Simulation summary

formula; space group; method; result
scheelite-type sodium perrhenate; -; r2SCAN+rVV10; unit cell volume (Z = 4) 319.7 Å³
rhombohedral Pd5Sn; R32, no. 155; SevenNet-l3i5 (machine-learned potential); "unit cell volume (hexagonal axes) 292.3 Å³; number of formula units Z 3"
triclinic LiAg2(BF4)F2; P1, no. 1; DFT (r2SCAN); volume of the unit cell (10 atoms) 126.9 Å³
orthorhombic Cu2ZnGeS2Se2; Fmm2, no. 42; DFT (r2SCAN); "volume of the unit cell 642.6 Å³; number of atoms in the cell 32; volume per atom 20.08 Å³"
hexagonal Al2SeS; P-6m2, no. 187; DFT (LDA); "unit cell volume 178.3 Å³; number of formula units Z 2; volume per atom 22.29 Å³"
hexagonal CsRbNaP; P63mc, no. 186; DFT (r2SCAN); "unit cell volume 292.3 Å³; number of atoms in the cell 8"
monoclinic Cs2Sr4BiSbO10; C2/m, no. 12; WC; unit-cell volume (36 atoms) 615.9 Å³
monoclinic Al5PSb3As; Cm, no. 8; DFT (PBEsol); volume of the unit cell (20 atoms) 519.5 Å³
hexagonal Y3CoAl3Sn2; P-62m, no. 189; MS-B86bl; unit cell volume (Z = 1) 192.9 Å³
Mg5WC4; Pmmn; r2SCANh; "cell volume V 273.6 Å³; number of formula units Z 2; volume per atom 13.68 Å³"
NbWIrO9; P3m1; PET-OMat-S (machine-learned potential); unit-cell volume (12 atoms) 173.6 Å³
orthorhombic Pd2GeSi; Pmn21, no. 31; PET-OMat-S (machine-learned potential); "cell volume V 126.7 Å³; number of atoms in the cell 8"
ZrTiO4; I41/a; DFT (r2SCAN); "unit-cell volume (24 atoms) 258.0 Å³; volume per atom 10.75 Å³"
Na2CdSTe; Cm; DFT (PBEsol); "unit cell volume 257.4 Å³; number of formula units Z 2"
Rb3K2I5; C2/m; r2SCAN+rVV10; "cell volume V 2072 Å³; number of atoms in the cell 40"
orthorhombic WMoRu3Rh3; Amm2, no. 38; HISS; "cell volume V 217.5 Å³; number of formula units Z 2; volume per atom 13.59 Å³"